Computed values

Hf3VCo4 [P4/mmm] / HSE06 / calculated E_gap 0.0 eV